Ac2PrCs3Te6 [C2/m]; r²SCAN+rVV10; me* 0.50 m₀
CsK2IrO4 [I4/mmm]; r2SCAN; me* 1.80 m₀
Fe2OF3 [Pmn21]; r²SCAN+U; me* 19.00 m₀
C13H12N4O [P21]; r²SCAN+rVV10; me* 7.00 m₀